According to MACE-MPA-0 (machine-learned potential), BeZn4S4Se (R3m) has a volume of the conventional unit cell (hexagonal axes, Z = 3) of 593.3 Å³.